Crystal; Symmetry; System; Method; Remark; Result
Mn2Hf3S8; C2/m; at 600 K; DFT (r2SCAN); -; "lattice thermal conductivity κ_L in the a direction 1.4 W m-1 K-1; κ_L along b 1.9 W m-1 K-1; lattice thermal conductivity along the c axis 2.1 W m-1 K-1"
Rb2ThF6; P-62m; at 300 K; DFT (r2SCAN); -; "lattice thermal conductivity κ_L in the a direction 1.4 W m-1 K-1; κ_L along b 1.4 W m-1 K-1; lattice thermal conductivity along the c axis 3.1 W m-1 K-1"
CuIrSiS4; Imma; at 600 K; DFT (r2SCAN); -; "lattice thermal conductivity (k_L) 7.8 W m-1 K-1; isotopically pure κ_ph 7.8 W m-1 K-1; phonon thermal conductivity for a grain size of 100 nm 4.3 W m-1 K-1; lattice thermal diffusivity 3.3 mm²/s; isochoric volumetric heat capacity 2.39 MJ/(m³ K); C_v-weighted anharmonic phonon linewidth as % of frequency 2.6"
Y6IrO12; R-3; at 600 K; DFT (r2SCAN); -; "lattice thermal conductivity (k_L) 2.9 W m-1 K-1; isotopically pure κ_ph 2.9 W m-1 K-1; phonon thermal conductivity for a grain size of 100 nm 2.3 W m-1 K-1; lattice thermal diffusivity 1.0 mm²/s; isochoric volumetric heat capacity 2.88 MJ/(m³ K); C_v-weighted anharmonic phonon linewidth as % of frequency 4.5"
BaCaGe; P4/nmm; at 300 K; DFT (r2SCAN); -; "lattice thermal conductivity (k_L) 1.8 W m-1 K-1; isotopically pure κ_ph 1.8 W m-1 K-1; phonon thermal conductivity for a grain size of 100 nm 1.4 W m-1 K-1; lattice thermal diffusivity 1.5 mm²/s; isochoric volumetric heat capacity 1.18 MJ/(m³ K); C_v-weighted anharmonic phonon linewidth as % of frequency 2.6"
NiAl2GeO6; R3; at 600 K; r2SCAN+U; -; "lattice thermal conductivity κ_L in the a direction 8.5 W m-1 K-1; κ_L along b 8.5 W m-1 K-1; lattice thermal conductivity along the c axis 9.2 W m-1 K-1"
MgMnSc4S8; R3m; at 600 K; DFT (r2SCAN); -; "lattice thermal conductivity κ_L in the a direction 2.5 W m-1 K-1; κ_L along b 2.5 W m-1 K-1; lattice thermal conductivity along the c axis 2.1 W m-1 K-1"
ZnFe(CO3)2; P-1; at 600 K; r2SCAN+U; -; "lattice thermal conductivity κ_L in the a direction 3.1 W m-1 K-1; κ_L along b 3.2 W m-1 K-1; lattice thermal conductivity along the c axis 2.8 W m-1 K-1"
InGaSeS2; Cmc2_1; at 600 K; r2SCAN+rVV10; -; "lattice thermal conductivity κ_L in the a direction 3.2 W m-1 K-1; κ_L along b 0.60 W m-1 K-1; lattice thermal conductivity along the c axis 2.8 W m-1 K-1"
AgAsTeO6; P-31c; at 300 K; DFT (r2SCAN); -; "lattice thermal conductivity (k_L) 4.4 W m-1 K-1; isotopically pure κ_ph 4.4 W m-1 K-1; phonon thermal conductivity for a grain size of 100 nm 3.9 W m-1 K-1; lattice thermal diffusivity 1.9 mm²/s; isochoric volumetric heat capacity 2.34 MJ/(m³ K); C_v-weighted anharmonic phonon linewidth as % of frequency 1.5"
MnFe2Sb2(PO4)6; R-3; at 300 K; r2SCAN+U; -; "lattice thermal conductivity (k_L) 1.2 W m-1 K-1; isotopically pure κ_ph 1.2 W m-1 K-1; phonon thermal conductivity for a grain size of 100 nm 1.2 W m-1 K-1; lattice thermal diffusivity 0.56 mm²/s; isochoric volumetric heat capacity 2.14 MJ/(m³ K)"
magnesium sulphide; F-43m; at 600 K; DFT (r2SCAN); -; "lattice thermal conductivity (k_L) 19 W m-1 K-1; isotopically pure κ_ph 19 W m-1 K-1; phonon thermal conductivity for a grain size of 100 nm 12 W m-1 K-1; lattice thermal diffusivity 11 mm²/s; isochoric volumetric heat capacity 1.76 MJ/(m³ K); C_v-weighted anharmonic phonon linewidth as % of frequency 2.0"
NbSiO4; I4_1/amd; at 300 K; DFT (r2SCAN); -; "lattice thermal conductivity (k_L) 21 W m-1 K-1; isotopically pure κ_ph 21 W m-1 K-1; phonon thermal conductivity for a grain size of 100 nm 13 W m-1 K-1; lattice thermal diffusivity 8.3 mm²/s; isochoric volumetric heat capacity 2.57 MJ/(m³ K); C_v-weighted anharmonic phonon linewidth as % of frequency 1.1"
BiSc2IrO8; Cmmm; at 300 K; DFT (r2SCAN); -; "lattice thermal conductivity κ_L in the a direction 16 W m-1 K-1; κ_L along b 13 W m-1 K-1; lattice thermal conductivity along the c axis 27 W m-1 K-1"
Gd2WO6; P2/c; at 600 K; DFT (r2SCAN); -; "lattice thermal conductivity (k_L) 2.4 W m-1 K-1; isotopically pure κ_ph 2.4 W m-1 K-1; phonon thermal conductivity for a grain size of 100 nm 2.0 W m-1 K-1; lattice thermal diffusivity 0.81 mm²/s; isochoric volumetric heat capacity 2.98 MJ/(m³ K); C_v-weighted anharmonic phonon linewidth as % of frequency 4.5"
SrPt2O6; P-31m; at 600 K; DFT (r2SCAN); "metallic, and in good metals electrons carry most of the heat; the lattice part leaves out scattering by electrons, so may be too high"; "lattice thermal conductivity (k_L) 3.5 W m-1 K-1; isotopically pure κ_ph 3.5 W m-1 K-1; phonon thermal conductivity for a grain size of 100 nm 2.9 W m-1 K-1; lattice thermal diffusivity 1.3 mm²/s; isochoric volumetric heat capacity 2.72 MJ/(m³ K); C_v-weighted anharmonic phonon linewidth as % of frequency 2.8"
RuPSe; P21/c; at 600 K; DFT (r2SCAN); -; "lattice thermal conductivity (k_L) 13 W m-1 K-1; isotopically pure κ_ph 14 W m-1 K-1; phonon thermal conductivity for a grain size of 100 nm 8.5 W m-1 K-1; lattice thermal diffusivity 5.5 mm²/s; isochoric volumetric heat capacity 2.44 MJ/(m³ K); C_v-weighted anharmonic phonon linewidth as % of frequency 0.54"
Ag2GaBO4; I-4; at 300 K; DFT (r2SCAN); -; "lattice thermal conductivity κ_L in the a direction 1.6 W m-1 K-1; κ_L along b 1.6 W m-1 K-1; lattice thermal conductivity along the c axis 1.2 W m-1 K-1"
ZrTeO5; C2/c; at 600 K; DFT (r2SCAN); -; "lattice thermal conductivity κ_L in the a direction 9.8 W m-1 K-1; κ_L along b 5.4 W m-1 K-1; lattice thermal conductivity along the c axis 5.3 W m-1 K-1"
Co5RhO8; R-3m; at 300 K; r2SCAN+U; -; "lattice thermal conductivity (k_L) 60 W m-1 K-1; isotopically pure κ_ph 60 W m-1 K-1; phonon thermal conductivity for a grain size of 100 nm 23 W m-1 K-1; lattice thermal diffusivity 20 mm²/s; isochoric volumetric heat capacity 2.98 MJ/(m³ K); C_v-weighted anharmonic phonon linewidth as % of frequency 0.36"
NiCoMnF6; P4_2nm; at 300 K; r2SCAN+U; -; "lattice thermal conductivity κ_L in the a direction 6.9 W m-1 K-1; κ_L along b 6.9 W m-1 K-1; lattice thermal conductivity along the c axis 9.3 W m-1 K-1"
Ca3P3N7; P2/c; at 300 K; DFT (r2SCAN); -; "lattice thermal conductivity κ_L in the a direction 2.0 W m-1 K-1; κ_L along b 0.95 W m-1 K-1; lattice thermal conductivity along the c axis 2.8 W m-1 K-1"
Ga7BN8; Cm; at 300 K; DFT (r2SCAN); -; "lattice thermal conductivity κ_L in the a direction 47 W m-1 K-1; κ_L along b 49 W m-1 K-1; lattice thermal conductivity along the c axis 47 W m-1 K-1"
ZnGeAsP; I212121; at 300 K; DFT (r2SCAN); -; "lattice thermal conductivity κ_L in the a direction 22 W m-1 K-1; κ_L along b 24 W m-1 K-1; lattice thermal conductivity along the c axis 22 W m-1 K-1"
Y2MoO5; Pnma; at 300 K; r2SCAN+U; -; "lattice thermal conductivity (k_L) 8.3 W m-1 K-1; isotopically pure κ_ph 8.3 W m-1 K-1; phonon thermal conductivity for a grain size of 100 nm 5.3 W m-1 K-1; lattice thermal diffusivity 2.9 mm²/s; isochoric volumetric heat capacity 2.84 MJ/(m³ K); C_v-weighted anharmonic phonon linewidth as % of frequency 1.6"
alpha-iron trifluoride; -; at 300 K; r2SCAN+U; -; "lattice thermal conductivity (k_L) 6.5 W m-1 K-1; isotopically pure κ_ph 6.5 W m-1 K-1; phonon thermal conductivity for a grain size of 100 nm 5.4 W m-1 K-1; lattice thermal diffusivity 2.4 mm²/s; isochoric volumetric heat capacity 2.68 MJ/(m³ K); C_v-weighted anharmonic phonon linewidth as % of frequency 2.7"
IrSbS; Pca2_1; at 600 K; DFT (r2SCAN); -; "lattice thermal conductivity κ_L in the a direction 10 W m-1 K-1; κ_L along b 9.0 W m-1 K-1; lattice thermal conductivity along the c axis 10 W m-1 K-1"
6H-perovskite Ba3EuRu2O9; -; at 300 K; DFT (r2SCAN); -; "lattice thermal conductivity κ_L in the a direction 1.2 W m-1 K-1; κ_L along b 1.2 W m-1 K-1; lattice thermal conductivity along the c axis 1.1 W m-1 K-1"
Sr2Pt3O8; R-3m; at 600 K; DFT (r2SCAN); -; "lattice thermal conductivity (k_L) 9.6 W m-1 K-1; isotopically pure κ_ph 9.6 W m-1 K-1; phonon thermal conductivity for a grain size of 100 nm 6.2 W m-1 K-1; lattice thermal diffusivity 3.6 mm²/s; isochoric volumetric heat capacity 2.68 MJ/(m³ K); C_v-weighted anharmonic phonon linewidth as % of frequency 1.5"
Ba3MgTaNbO9; P3m1; at 600 K; DFT (r2SCAN); -; "lattice thermal conductivity (k_L) 2.8 W m-1 K-1; isotopically pure κ_ph 2.8 W m-1 K-1; phonon thermal conductivity for a grain size of 100 nm 2.4 W m-1 K-1; lattice thermal diffusivity 0.98 mm²/s; isochoric volumetric heat capacity 2.84 MJ/(m³ K); C_v-weighted anharmonic phonon linewidth as % of frequency 4.3"
ilmenite sodium bismuthate(V); -; at 300 K; DFT (r2SCAN); -; "lattice thermal conductivity κ_L in the a direction 6.5 W m-1 K-1; κ_L along b 6.5 W m-1 K-1; lattice thermal conductivity along the c axis 2.4 W m-1 K-1"
Ba6Zn6ZrS14; I4/mcm; at 600 K; r2SCAN+rVV10; -; "lattice thermal conductivity (k_L) 0.73 W m-1 K-1; isotopically pure κ_ph 0.73 W m-1 K-1; phonon thermal conductivity for a grain size of 100 nm 0.66 W m-1 K-1; lattice thermal diffusivity 0.43 mm²/s; isochoric volumetric heat capacity 1.68 MJ/(m³ K); C_v-weighted anharmonic phonon linewidth as % of frequency 7.4"